Calculated properties

Compound & Symmetry & Case & Theory & Remark & net magnetization [Bohr magnetons per atom] \\
\hline
CrAu6In & P4/mmm & spins alternating (100) planes & r2SCAN & - & 0.0 \\
cubic Rb2UBr6 & No. 225 & +4.5% equibiaxial strain in (001) & PBEsol+SOC & - & 0.2 \\
orthorhombic U4As3N4 & No. 38 & - & r2SCAN & - & 0.5 \\
MnAgAl2 & P4/mmm & (110) surface, 5.9 Å film & HSE06 & - & 0.9 \\
CoWTe4 & P63/mmc & - & r²SCAN+rVV10 & - & 0.0 \\
rhombohedral ZnAlSbTe & No. 160 & - & r²SCAN+rVV10 & - & 0.0 \\
tetragonal NbPd5As & No. 123 & - & r2SCAN & - & 0.1 \\
Ta2MnOs & P4/mmm & - & SOGGA & - & 0.1 \\
orthorhombic MnFe5Rh6 & No. 65 & - & r2SCAN & - & 2.3 \\
rhombohedral KBe2CrF8 & No. 148 & - & r²SCAN+U & - & 0.2 \\
monoclinic Sc4TiAsTe2 & No. 10 & - & HSE06 & not the ground state & 0.4 \\
orthorhombic BaZnF5 & No. 71 & - & r2SCAN & - & 0.1 \\